Crystal, Symmetry, Functional, Average atomic basin volume of magnesium from Bader analysis [Å³], Average atomic basin volume of cobalt from Bader analysis [Å³], Average atomic basin volume of gallium from Bader analysis [Å³]
Mg2Co2Ga, Immm, r2SCAN, 6.3, 22.1, 20.3